Simulation summary

cubic Li [Fm-3m, No. 225] by r²SCAN => unit cell volume 84.06 Å³, number of atoms in the cell 4, volume per atom 21.02 Å³
Cs5Cd4As2Te2I3 [P4/mmm] by r²SCAN => unit cell volume (16 atoms) 624.0 Å³, volume per atom 39.00 Å³
FeC4O4 [Ibam] by r²SCAN+rVV10 => unit cell volume 488.3 Å³, number of atoms in the cell 36
monoclinic HfGeSn4N8 [Pm, No. 6] by r²SCAN => unit cell volume 223.0 Å³, number of formula units Z 1
GeSiB2As4O13 [P1] by HSE06 => unit cell volume 388.7 Å³, number of atoms in the cell 21, volume per atom 18.51 Å³
tetragonal LuPb2AsS6 [P4/mmm, No. 123] by r²SCAN => unit cell volume 246.3 Å³, number of formula units Z 1
cubic InB3N4 [P-43m, No. 215] by PET-OMAD-S (machine-learned potential) => unit cell volume 63.95 Å³, number of atoms in the cell 8, volume per atom 7.994 Å³
Nb15Ga [Pm-3m] by PBEsol => unit cell volume (Z = 1) 277.1 Å³
half-Heusler YNiSb by PET-MAD-S 1.6 (machine-learned potential) => unit cell volume (Z = 4) 253.3 Å³, volume per atom 21.11 Å³
trigonal CuI [P3m1, No. 156] by PBE+D3(BJ) => unit cell volume (12 atoms) 304.1 Å³, volume per atom 25.34 Å³
pyrophanite (MnTiO3) by r²SCAN+U => unit cell volume (hexagonal axes) 327.3 Å³, number of formula units Z 6
monoclinic Ti2S3 [C2/m, No. 12] by r²SCAN => unit cell volume 349.6 Å³, number of formula units Z 4, volume per atom 17.48 Å³